First-principles data

Task: estimate the r²SCAN+rVV10 shifted to the HSE06 gap result for AsCd3I3 [Pm, no. 6].
Answer: calculated onset–gap separation (E_onset − E_gap) 0.11 eV, photon energy at which the direct absorption coefficient reaches 10 μm⁻¹ 2.93 eV, absorption coefficient at 589 nm from direct transitions 2.0 per μm and photovoltaic efficiency limit of a 0.5 μm film from direct optical transitions 22.1 %

Q: What does r²SCAN+rVV10 shifted to the HSE06 gap give for SSr3Te2 [I4/mmm, no. 139]?
A: The calculated onset–gap separation (E_onset − E_gap) is 0.52 eV, the photon energy at which the direct absorption coefficient reaches 10 μm⁻¹ is 3.45 eV, the absorption coefficient at 589 nm from direct transitions is 0.00 per μm and the photovoltaic efficiency limit of a 0.5 μm film from direct optical transitions is 5.1 %.

Task: estimate the r²SCAN shifted to the HSE06 gap result for CuSSe2SnY [Cmcm, no. 63].
Answer: calculated onset–gap separation (E_onset − E_gap) 0.23 eV, photon energy at which the direct absorption coefficient reaches 10 μm⁻¹ 2.56 eV, absorption coefficient at 589 nm from direct transitions 0.00 per μm and photovoltaic efficiency limit of a 0.5 μm film from direct optical transitions 15.6 %

Q: What does r²SCAN+rVV10 shifted to the HSE06 gap give for CsMgP [P4/nmm, no. 129]?
A: The calculated onset–gap separation (E_onset − E_gap) is 0.25 eV, the photon energy at which the direct absorption coefficient reaches 10 μm⁻¹ is 3.25 eV, the absorption coefficient at 589 nm from direct transitions is 0.24 per μm and the photovoltaic efficiency limit of a 0.5 μm film from direct optical transitions is 13.3 %.

Q: What does r²SCAN shifted to the HSE06 gap give for Eu2SiO4 [P21/c]?
A: The calculated onset–gap separation (E_onset − E_gap) is 0.49 eV, the photon energy at which the direct absorption coefficient reaches 10 μm⁻¹ is 3.33 eV, the absorption coefficient at 589 nm from direct transitions is 0.00 per μm and the photovoltaic efficiency limit of a 0.5 μm film from direct optical transitions is 6.3 %.

Q: What does r²SCAN+rVV10 shifted to the HSE06 gap give for SnTe3Zr [Pnma, no. 62]?
A: The calculated onset–gap separation (E_onset − E_gap) is 0.05 eV, the photon energy at which the direct absorption coefficient reaches 10 μm⁻¹ is 1.18 eV, the absorption coefficient at 589 nm from direct transitions is 36 per μm and the photovoltaic efficiency limit of a 0.5 μm film from direct optical transitions is 19.0 %.

Task: estimate the r²SCAN shifted to the HSE06 gap result for NpS10Th4 [I4/m, no. 87].
Answer: calculated onset–gap separation (E_onset − E_gap) 0.06 eV, photon energy at which the direct absorption coefficient reaches 10 μm⁻¹ 4.21 eV, absorption coefficient at 589 nm from direct transitions 0.00 per μm and photovoltaic efficiency limit of a 0.5 μm film from direct optical transitions 13.1 %

Q: What does r²SCAN+rVV10 shifted to the HSE06 gap give for Ag2CaGeSe4 [I222, no. 23]?
A: The calculated onset–gap separation (E_onset − E_gap) is 1.26 eV, the photon energy at which the direct absorption coefficient reaches 10 μm⁻¹ is 2.66 eV, the absorption coefficient at 589 nm from direct transitions is 1.7 per μm and the photovoltaic efficiency limit of a 0.5 μm film from direct optical transitions is 8.4 %.

Task: estimate the r²SCAN+U shifted to the HSE06 gap result for BrCl6Rb2U [P1, no. 1].
Answer: calculated onset–gap separation (E_onset − E_gap) 0.03 eV, photon energy at which the direct absorption coefficient reaches 10 μm⁻¹ 1.77 eV, absorption coefficient at 589 nm from direct transitions 3.8 per μm and photovoltaic efficiency limit of a 0.5 μm film from direct optical transitions 23.6 %

Q: What does r²SCAN+rVV10 shifted to the HSE06 gap give for K2AgAuCl6 [C2/m]?
A: The calculated onset–gap separation (E_onset − E_gap) is 0.15 eV, the photon energy at which the direct absorption coefficient reaches 10 μm⁻¹ is 1.18 eV, the absorption coefficient at 589 nm from direct transitions is 26 per μm and the photovoltaic efficiency limit of a 0.5 μm film from direct optical transitions is 27.4 %.

Task: estimate the r²SCAN+U shifted to the HSE06 gap result for Cl4CoF2K2 [C2/m, no. 12].
Answer: calculated onset–gap separation (E_onset − E_gap) 0.19 eV, photon energy at which the direct absorption coefficient reaches 10 μm⁻¹ 2.41 eV, absorption coefficient at 589 nm from direct transitions 1.7 per μm and photovoltaic efficiency limit of a 0.5 μm film from direct optical transitions 21.1 %

Task: estimate the r²SCAN shifted to the HSE06 gap result for InLi2S4Tl [I-4, no. 82].
Answer: calculated onset–gap separation (E_onset − E_gap) 0.03 eV, photon energy at which the direct absorption coefficient reaches 10 μm⁻¹ 3.15 eV, absorption coefficient at 589 nm from direct transitions 0.00 per μm and photovoltaic efficiency limit of a 0.5 μm film from direct optical transitions 10.5 %

Task: estimate the r²SCAN+rVV10 shifted to the HSE06 gap result for Ba3Sb4Sn2 [C2/c, no. 15].
Answer: calculated onset–gap separation (E_onset − E_gap) 0.45 eV, photon energy at which the direct absorption coefficient reaches 10 μm⁻¹ 1.40 eV, absorption coefficient at 589 nm from direct transitions 30 per μm and photovoltaic efficiency limit of a 0.5 μm film from direct optical transitions 15.2 %

Task: estimate the r²SCAN+rVV10 shifted to the HSE06 gap result for As2CaCdCs2 [P-4m2, no. 115].
Answer: calculated onset–gap separation (E_onset − E_gap) 0.14 eV, photon energy at which the direct absorption coefficient reaches 10 μm⁻¹ 2.47 eV, absorption coefficient at 589 nm from direct transitions 4.7 per μm and photovoltaic efficiency limit of a 0.5 μm film from direct optical transitions 26.8 %

Q: What does r²SCAN shifted to the HSE06 gap give for CaAuP [Pnma]?
A: The calculated onset–gap separation (E_onset − E_gap) is 0.02 eV, the photon energy at which the direct absorption coefficient reaches 10 μm⁻¹ is 1.96 eV, the absorption coefficient at 589 nm from direct transitions is 19 per μm and the photovoltaic efficiency limit of a 0.5 μm film from direct optical transitions is 32.1 %.

Task: estimate the r²SCAN+rVV10 shifted to the HSE06 gap result for Cs4Dy3HoSe8 [R-3m] (remark: 4f levels left out).
Answer: calculated onset–gap separation (E_onset − E_gap) 0.72 eV, photon energy at which the direct absorption coefficient reaches 10 μm⁻¹ 3.37 eV, absorption coefficient at 589 nm from direct transitions 0.00 per μm and photovoltaic efficiency limit of a 0.5 μm film from direct optical transitions 1.8 %

Task: estimate the r²SCAN shifted to the HSE06 gap result for SrAgZn2F8 [I-4].
Answer: calculated onset–gap separation (E_onset − E_gap) 0.01 eV, photon energy at which the direct absorption coefficient reaches 10 μm⁻¹ 2.48 eV, absorption coefficient at 589 nm from direct transitions 0.00 per μm and photovoltaic efficiency limit of a 0.5 μm film from direct optical transitions 15.1 %

Q: What does r²SCAN+rVV10 shifted to the HSE06 gap give for Rb3YU2Te6 [C2/m]?
A: The calculated onset–gap separation (E_onset − E_gap) is 0.02 eV, the photon energy at which the direct absorption coefficient reaches 10 μm⁻¹ is 1.53 eV, the absorption coefficient at 589 nm from direct transitions is 4.5 per μm and the photovoltaic efficiency limit of a 0.5 μm film from direct optical transitions is 31.3 %.

Task: estimate the r²SCAN+rVV10 shifted to the HSE06 gap result for ordered K2.5Na0.5P [P6_3/mmc, no. 194].
Answer: calculated onset–gap separation (E_onset − E_gap) 0.18 eV, photon energy at which the direct absorption coefficient reaches 10 μm⁻¹ 1.70 eV, absorption coefficient at 589 nm from direct transitions 26 per μm and photovoltaic efficiency limit of a 0.5 μm film from direct optical transitions 21.0 %

Task: estimate the r²SCAN+rVV10 shifted to the HSE06 gap result for CuAuAl2Te4 [I-4].
Answer: calculated onset–gap separation (E_onset − E_gap) 0.09 eV, photon energy at which the direct absorption coefficient reaches 10 μm⁻¹ 2.66 eV, absorption coefficient at 589 nm from direct transitions 2.8 per μm and photovoltaic efficiency limit of a 0.5 μm film from direct optical transitions 23.8 %

Q: What does r²SCAN shifted to the HSE06 gap give for Ba8Bi4O17 [P1, no. 1]?
A: The calculated onset–gap separation (E_onset − E_gap) is 0.79 eV, the photon energy at which the direct absorption coefficient reaches 10 μm⁻¹ is 2.54 eV, the absorption coefficient at 589 nm from direct transitions is 0.00 per μm and the photovoltaic efficiency limit of a 0.5 μm film from direct optical transitions is 9.1 %.